DFT results

AgSeF5 [Cc]
functional: DFT (r2SCAN)
C11: 28.8 GPa
C12: 9.4 GPa
C13: 19.0 GPa
C22: 19.6 GPa
C23: 10.4 GPa
C33: 45.8 GPa

potassium cerium holmium sulfide K3Ce2HoS6 [C2/m]
functional: r2SCAN+rVV10
E_f: -2.16 eV per atom